Computed values

When N<sub>O</sub>–Ba<sub>Hf</sub> in baddeleyite-type hafnium dioxide is calculated with PBE0, the pair binding energy for Ba<sub>Hf</sub> (q = -2) + N<sub>O</sub> (q = +1) → (Ba<sub>Hf</sub>–N<sub>O</sub>) (q = -1) (energy cost of separating the pair) is 2.10 eV and the pair binding energy for Ba<sub>Hf</sub> (q = -2) + N<sub>O</sub> (q = -1) → (Ba<sub>Hf</sub>–N<sub>O</sub>) (q = -3) (energy cost of separating the pair) is -0.88 eV.
We ran DFT-r2SCAN on F<sub>O</sub>–C<sub>O</sub> in alpha-quartz silicon(IV) oxide (#154) (remark: C_O–F_O(+1) has rearranged away from the named sites) and found that its pair binding energy for C<sub>O</sub> (q = 0) + F<sub>O</sub> (q = +1) → (C<sub>O</sub>–F<sub>O</sub>) (q = +1) (energy cost of separating the pair) is 0.57 eV.
We ran PBE0 on La<sub>Zr</sub>–F<sub>O</sub> in monoclinic zirconium oxide (#14) (remark: the host may rearrange around F_O–La_Zr(+2); the host may rearrange around La_Zr(+1)) and found that its pair binding energy for F<sub>O</sub> (q = +1) + La<sub>Zr</sub> (q = +1) → (F<sub>O</sub>–La<sub>Zr</sub>) (q = +2) (energy cost of separating the pair) is 0.20 eV.
When Zn<sub>Al</sub>–Zn<sub>Al</sub> in alpha-aluminium oxide (#167) is calculated with PBE0, the pair binding energy for Zn<sub>Al</sub> (q = +1) + Zn<sub>Al</sub> (q = +1) → (Zn<sub>Al</sub>–Zn<sub>Al</sub>) (q = +2) (energy cost of separating the pair) is -0.07 eV, the pair binding energy for Zn<sub>Al</sub> (q = 0) + Zn<sub>Al</sub> (q = +1) → (Zn<sub>Al</sub>–Zn<sub>Al</sub>) (q = +1) (energy cost of separating the pair) is 0.24 eV, the pair binding energy for Zn<sub>Al</sub> (q = 0) + Zn<sub>Al</sub> (q = 0) → (Zn<sub>Al</sub>–Zn<sub>Al</sub>) (q = 0) (energy cost of separating the pair) is 0.26 eV, the pair binding energy for Zn<sub>Al</sub> (q = -1) + Zn<sub>Al</sub> (q = 0) → (Zn<sub>Al</sub>–Zn<sub>Al</sub>) (q = -1) (energy cost of separating the pair) is 0.25 eV and the pair binding energy for Zn<sub>Al</sub> (q = -1) + Zn<sub>Al</sub> (q = -1) → (Zn<sub>Al</sub>–Zn<sub>Al</sub>) (q = -2) (energy cost of separating the pair) is -0.46 eV.
When Si<sub>Ga</sub>–C<sub>Ga</sub> in wurtzite gallium mononitride (#186) is calculated with DFT-HSE06, the pair binding energy for C<sub>Ga</sub> (q = +1) + Si<sub>Ga</sub> (q = +1) → (C<sub>Ga</sub>–Si<sub>Ga</sub>) (q = +2) (energy cost of separating the pair) is -0.04 eV and the pair binding energy for C<sub>Ga</sub> (q = +1) + Si<sub>Ga</sub> (q = +1) + e⁻ → (C<sub>Ga</sub>–Si<sub>Ga</sub>) (q = +1) (energy cost of separating the pair) is 0.59 eV.
We ran PBE0 on Si<sub>Hf</sub>–Si<sub>Hf</sub> in ordered Hf<sub>0.5</sub>Zr<sub>0.5</sub>O<sub>2</sub> (#7) (chemically ordered alloy) and found that its pair binding energy for Si<sub>Hf</sub> (q = 0) + Si<sub>Hf</sub> (q = +1) → (Si<sub>Hf</sub>–Si<sub>Hf</sub>) (q = +1) (energy cost of separating the pair) is 1.06 eV and its pair binding energy for Si<sub>Hf</sub> (q = 0) + Si<sub>Hf</sub> (q = 0) → (Si<sub>Hf</sub>–Si<sub>Hf</sub>) (q = 0) (energy cost of separating the pair) is 0.87 eV.